Simulation summary

FrFeCoAs2 in P4/nmm, No. 129
functional: PBE
cell volume V (Z = 2): 229.4 Å³
volume per atom: 22.94 Å³

Ga2AlB2N5 in Imm2, No. 44
functional: MACE-MPA-0+D3(BJ) (machine-learned potential)
volume of the unit cell: 173.8 Å³
number of atoms in the cell: 20